RbAuBr2Cl2 in C2/c, at 300 K | r2SCAN+rVV10 | median free path (heat carriers): 6.0 nm | median speed (heat carriers): 1.2 km/s | median lifetime (heat carriers): 4.6 ps
beta-BMo in Cmcm, at 600 K | DFT (r2SCAN) | median free path (heat carriers): 38 nm | median speed (heat carriers): 3.7 km/s | median lifetime (heat carriers): 11 ps
EuMo2O8Tl in P4/nnc, at 300 K | DFT (r2SCAN) | median free path (heat carriers): 2.6 nm | median speed (heat carriers): 1.5 km/s | median lifetime (heat carriers): 1.7 ps
NaMnCrF6 in P321, at 300 K | r2SCAN+U | median free path (heat carriers): 22 nm | median speed (heat carriers): 2.3 km/s | median lifetime (heat carriers): 8.7 ps
Mg2O4Sn in Pbam, at 300 K | DFT (r2SCAN) | median free path (heat carriers): 26 nm | median speed (heat carriers): 4.1 km/s | median lifetime (heat carriers): 6.4 ps
GeO5Y2 in C2/c, at 300 K | DFT (r2SCAN) | median free path (heat carriers): 22 nm | median speed (heat carriers): 2.8 km/s | median lifetime (heat carriers): 6.9 ps
stannite CdCu2SnTe4, at 300 K | r2SCAN+rVV10 | median free path (heat carriers): 100 nm | median speed (heat carriers): 1.8 km/s | median lifetime (heat carriers): 55 ps
TaTe4 in P4/ncc, at 300 K | r2SCAN+rVV10 | median free path (heat carriers): 74 nm | median speed (heat carriers): 2.0 km/s | median lifetime (heat carriers): 38 ps
Co2MgO8V2 in C2/m, at 300 K | r2SCAN+U | median free path (heat carriers): 35 nm | median speed (heat carriers): 3.6 km/s | median lifetime (heat carriers): 8.8 ps
ClNTh in P4/nmm, at 300 K | DFT (r2SCAN) | median free path (heat carriers): 15 nm | median speed (heat carriers): 2.5 km/s | median lifetime (heat carriers): 7.6 ps
AgSbO3 in C2/m, at 600 K | DFT (r2SCAN) | median free path (heat carriers): 2.9 nm | median speed (heat carriers): 2.3 km/s | median lifetime (heat carriers): 1.4 ps
B2CaO6Ti in R-3, at 600 K | DFT (r2SCAN) | median free path (heat carriers): 9.3 nm | median speed (heat carriers): 3.9 km/s | median lifetime (heat carriers): 2.0 ps
KNiAsO4 in R-3, at 300 K | r2SCAN+U | median free path (heat carriers): 58 nm | median speed (heat carriers): 2.9 km/s | median lifetime (heat carriers): 18 ps
Ba3CeS6Zr in R-3c, at 300 K | r2SCAN+rVV10 | median free path (heat carriers): 34 nm | median speed (heat carriers): 2.4 km/s | median lifetime (heat carriers): 13 ps
CrSe3U in Pnma, at 300 K | DFT (r2SCAN) | median free path (heat carriers): 16 nm | median speed (heat carriers): 1.7 km/s | median lifetime (heat carriers): 7.9 ps
TiRuIrGa in F-43m, at 600 K | DFT (r2SCAN) | median free path (heat carriers): 19 nm | median speed (heat carriers): 2.7 km/s | median lifetime (heat carriers): 7.2 ps
CaF3In in R3m, at 300 K | DFT (r2SCAN) | median free path (heat carriers): 20 nm | median speed (heat carriers): 2.0 km/s | median lifetime (heat carriers): 10 ps
LiMnSb in P4/nmm, at 300 K | DFT (r2SCAN) | median free path (heat carriers): 69 nm | median speed (heat carriers): 2.0 km/s | median lifetime (heat carriers): 28 ps
Ho2O2(SO4) in C2/c, at 300 K | DFT (r2SCAN) | median free path (heat carriers): 10 nm | median speed (heat carriers): 2.2 km/s | median lifetime (heat carriers): 5.1 ps
GaAlSb2 in P-4m2, at 600 K | r2SCAN+rVV10 | median free path (heat carriers): 430 nm | median speed (heat carriers): 2.4 km/s | median lifetime (heat carriers): 180 ps
Al2O7Sb2Sr in R32, at 300 K | DFT (r2SCAN) | median free path (heat carriers): 29 nm | median speed (heat carriers): 2.5 km/s | median lifetime (heat carriers): 11 ps
Au2BaSSe3Si in P1, at 300 K | r2SCAN+rVV10 | median free path (heat carriers): 10 nm | median speed (heat carriers): 1.2 km/s | median lifetime (heat carriers): 9.4 ps
AuF4 in Fdd2, at 300 K | DFT (r2SCAN) | median free path (heat carriers): 10 nm | median speed (heat carriers): 1.4 km/s | median lifetime (heat carriers): 6.6 ps
Ba2Cr3O7Y in Pmmm, at 600 K | r2SCAN+U | median free path (heat carriers): 6.0 nm | median speed (heat carriers): 3.1 km/s | median lifetime (heat carriers): 2.9 ps